| formula | symmetry | method | remark | result |
|---|---|---|---|---|
| TiTaNb2N4 | P3m1 | r²SCAN+D3(BJ) | - | cell volume (Z = 1) 81.96 Å³ |
| ScAlIn2O6 | R3 | PBEsol | - | unit-cell volume (hexagonal axes, 30 atoms) 335.8 Å³ |
| SrHg2In2 | I4/mmm | r²SCAN | - | volume of the conventional unit cell (Z = 2) 272.7 Å³; volume per atom 27.27 Å³ |
| TiHg2Ag2F18 | P-3, No. 147 | r²SCAN+rVV10 | - | unit cell volume 315.6 Å³; number of atoms in the cell 23; volume per atom 13.72 Å³ |
| CrCdO6I | P-31c | PET-OMat-S (machine-learned potential) | - | volume of the unit cell 228.8 Å³; number of atoms in the cell 18 |
| TiSiS | I4/mmm | PBEsol | - | volume of the unit cell (Z = 4) 174.6 Å³ |
| Sc2AsPO6 | R3m, No. 160 | HSE06 | - | volume of the unit cell (hexagonal axes, 30 atoms) 433.8 Å³; volume per atom 14.46 Å³ |
| Bi6SrBa | P4/mmm, No. 123 | r²SCAN+rVV10 | - | conventional cell volume 260.6 Å³; number of formula units Z 1 |
| AgYTe2 | C2/m, No. 12 | PBEsol | doubtful: it relaxed to a cell whose proportions differ from the given one's by over 8% | unit-cell volume (8 atoms) 218.3 Å³ |
| Cu2LuLa3O8 | P4mm, No. 99 | r²SCAN | - | unit-cell volume (14 atoms) 191.4 Å³ |
| P3N5H4Br6 | Cm | r²SCAN+D4 | - | unit cell volume (36 atoms) 730.4 Å³; volume per atom 20.29 Å³ |
| Ni2FeGd | Cm, No. 8 | r²SCAN | - | unit cell volume (24 atoms) 357.4 Å³ |